DFT results

| formula | symmetry | system | functional | Seebeck coefficient at 300 K (doping 1e+18 per cm³) [μV/K] | Seebeck coefficient at 300 K (doping 1e+19 per cm³) [μV/K] | Seebeck coefficient at 300 K (doping 1e+20 per cm³) [μV/K] | Seebeck coefficient at 300 K (doping 1e+21 per cm³) [μV/K] |
|---|---|---|---|---|---|---|---|
| monoclinic Cu2SiSe3 | Cc | p-type carriers | HSE06+SOC | 484 | 293 | 142 | 57 |